Computed values

| compound | symmetry | theory | computed band gap [eV] | experiment |
|---|---|---|---|---|
| monoclinic Ca2BeGeSiO7 | P2_1 | HSE06 | 6.2 | - |
| tetragonal CaF2 | P4_2/mnm | r²SCAN | 7.5 | CaF2 (fluorite, Fm-3m): band gap = 12.0 eV |
| triclinic Cu8Ga7OsO16 | P1 | r2SCANh | 0.7 | - |
| AgCdBr4 | P2/m | HSE06 | 0.9 | - |